Computed values

r2SCAN+rVV10 with HSE06 band edges gives a film of tetragonal PrOBr(001) on tetragonal Sr4P2O(001) (remark: 4f levels left out) a hole barrier from PrOBr into Sr4P2O of -3.81 eV and an electron barrier from Sr4P2O into PrOBr of -0.34 eV. DFT (r2SCAN) gives Ga3Cu5Y2 (Ibam, #72) a DOS at E_F of 0.49 per eV per atom.